First-principles data

Task: estimate the optB86b-vdW result for BiGaO3 (I4/m).
Answer: net moment per formula unit 0.00 μB

Q: What does r²SCAN give for tetragonal CaZnAsH (P4/nmm, tetragonal)?
A: The magnetic moment per formula unit is 0.00 μB.

Task: estimate the r²SCAN result for monoclinic Sc<sub>2</sub>Mo<sub>2</sub>C<sub>3</sub> (C2/m, monoclinic).
Answer: magnetic moment 0.00 μB/formula unit

Q: What does r2SCAN+rVV10 give for tetragonal Rb<sub>3</sub>Mn<sub>2</sub>P<sub>2</sub>Cl (I4mm, tetragonal)?
A: The magnetic moment is 0.00 μB per formula unit.

Q: What does r²SCAN give for cubic Rh<sub>3</sub>In<sub>3</sub>Sn<sub>4</sub> (Im-3m, cubic)?
A: The net moment is 0.00 μB/formula unit.

Task: estimate the LDA result for cubic TiTaFeIr (F-43m, cubic).
Answer: net moment 1.44 μB/formula unit

Q: What does r²SCAN give for orthorhombic CaAuTl (Cmcm, orthorhombic)?
A: The total magnetic moment is 0.00 μB/formula unit.

Q: What does GGA-PBE give for L10-ordered MnGa (remark: other calculations of this phase find no net moment)?
A: The net magnetic moment is 2.48 μB/formula unit.

Task: estimate the r²SCAN result for tetragonal Na<sub>4</sub>CoO<sub>4</sub> (P-42<sub>1</sub>c, tetragonal).
Answer: net moment 5.00 μB/formula unit

Q: What does HSE give for tetragonal Co<sub>4</sub>AgSn<sub>5</sub> (P4/mmm, tetragonal) (remark: another spin order may be lower)?
A: The net moment per formula unit is 7.63 μB.

Q: What does r²SCAN give for Ce3PuO8 (Cmmm)?
A: The total spin moment is 4.00 μB per formula unit.

Q: What does r²SCAN give for ErPO4 (Cmcm) (remark: 4f moments left out)?
A: The magnetic moment is 0.00 μB/formula unit.

Q: What does PBE+U give for orthorhombic Co<sub>2</sub>Mn<sub>2</sub>O<sub>7</sub> (Fdd2, orthorhombic) (remark: another spin order may be lower)?
A: The net moment per formula unit is 2.00 μB.

Q: What does r²SCAN give for orthorhombic TbCoGe<sub>2</sub> (Cmcm, orthorhombic) (remark: 4f moments left out)?
A: The total magnetic moment is 0.00 μB/formula unit.

Q: What does r²SCAN give for rhombohedral CoCuAl<sub>5</sub> (R3m, rhombohedral) (remark: another spin order may be lower)?
A: The magnetic moment is 0.93 μB per formula unit.

Task: estimate the GGA-PBE result for LaMnCuGe2 (I-4m2).
Answer: total magnetic moment per formula unit 3.5 μB

Task: estimate the WC result for tetragonal MnFe<sub>4</sub>Pt<sub>4</sub>Ni (P4mm, tetragonal) (remark: another spin order may be lower).
Answer: net magnetic moment 16.84 μB per formula unit

Task: estimate the GGA-PBE result for monoclinic LaCuPdO<sub>4</sub> (C2/c, monoclinic).
Answer: magnetic moment 0.00 μB per formula unit

Q: What does r²SCAN give for monoclinic Nb<sub>2</sub>Te<sub>5</sub> (P2<sub>1</sub>/m, monoclinic)?
A: The net magnetic moment is 0.00 μB/formula unit.

Task: estimate the GGA-PBEsol result for Sm3Tl5 (Cmcm) (remark: 4f moments left out).
Answer: total magnetic moment 0.00 μB/formula unit

Q: What does GGA-PBEsol give for monoclinic Gd2O3 (C2/m) (remark: other calculations of this phase find no net moment)?
A: The net magnetic moment is 14.0 μB per formula unit.

Q: What does r2SCAN+U give for orthorhombic TbVO<sub>3</sub> (Pnma, orthorhombic) (remark: 4f moments left out)?
A: The magnetic moment is 0.00 μB per formula unit.

Task: estimate the HSE result for rhombohedral barium hexafluoroiridate(IV) (R-3, rhombohedral) (remark: the magnetic order is undecided).
Answer: magnetic moment 1.00 μB per formula unit

Q: What does r2SCAN+D4 give for orthorhombic La(NH<sub>2</sub>)I<sub>2</sub> (Cmcm, orthorhombic)?
A: The total magnetic moment is 0.00 μB per formula unit.